DFT results

With DFT-PBEsol, we obtain for indium(III) arsenide (InAs) (space group Pa3̄) a unit cell volume (16 atoms) of 409.8 Å³.
With Stillinger-Weber (force field), we obtain for CdHgSTe (space group Pmm2) a unit cell volume of 116.3 Å³ and a number of formula units Z of 1.
With DFT-r2SCAN, we obtain for PPt₅Sc (space group P4/mmm) a cell volume (Z = 1) of 108.7 Å³ and a volume per atom of 15.53 Å³.
With r2SCAN+rVV10, we obtain for EuCl₂·2H₂O (space group C2/c) a unit cell volume (Z = 4) of 463.7 Å³ and a volume per atom of 12.88 Å³.
Calculations on HgS₃Zn₂ (space group P3m1) with Stillinger-Weber (force field) yield a unit cell volume of 128.9 Å³ and a number of atoms in the cell of 6.
Calculations on Al₃As₂BiGaSb (space group Cm) with PBEsol+D3(BJ) yield a cell volume V (16 atoms) of 411.3 Å³.
With r2SCAN+rVV10, we obtain for Cu₄STe₃ (space group P4mm) a cell volume of 168.1 Å³ and a number of atoms in the cell of 8.
With DFT-PBEsol, we obtain for LaEuPo2 (space group P4/mmm) (remark: doubtful) a unit-cell volume of 140.0 Å³ and a number of atoms in the cell of 4.